In2Sb2TeS3Se2 (space group Pm) | rSCAN (remark: doubtful: it includes the strain energy of another functional's geometry) | enthalpy of formation -0.32 eV atom⁻¹
VMoO5 (space group P4/n) | vdW-DF3-opt2 | enthalpy of formation -2.27 eV atom⁻¹
CoPN2 (space group Fdd2) | r²SCAN | enthalpy of formation -0.19 eV atom⁻¹
chalcopyrite AgFeSe2 | PBE0 | enthalpy of formation -0.41 eV atom⁻¹
Sr3Ag4Ga4 (space group Immm) | r²SCAN | enthalpy of formation -0.37 eV atom⁻¹
ordered Mg0.5Zn0.5O (space group R3m) | DFT-LDA | enthalpy of formation -2.34 eV atom⁻¹
Cr2SiO4 (space group Fddd) | vdW-DF2 | enthalpy of formation -2.25 eV atom⁻¹
Ba2SnGeO6 (space group R-3m) | r²SCAN | enthalpy of formation -2.44 eV atom⁻¹
Fe7TlN2 (space group P4/mmm) | GGA-PBEsol | enthalpy of formation -0.06 eV atom⁻¹
BiSF (space group P3m1) | vdW-DF-cx | enthalpy of formation -1.37 eV atom⁻¹
Cu3GeO4 (space group C2/m) | r²SCAN | enthalpy of formation -1.05 eV atom⁻¹
AgAu4Zn3 (space group I4/mmm) | r²SCAN | enthalpy of formation -0.18 eV atom⁻¹
Al4BP5 (space group R3m) | r²SCAN | enthalpy of formation -0.52 eV atom⁻¹
C9H6N12S4Zn4 (space group R3m) | r2SCAN+rVV10 | enthalpy of formation -0.11 eV atom⁻¹
TaAu (space group P4/nmm) | GGA-PBEsol | enthalpy of formation -0.12 eV atom⁻¹
elpasolite K2NaAlH6 | r²SCAN | enthalpy of formation -0.34 eV atom⁻¹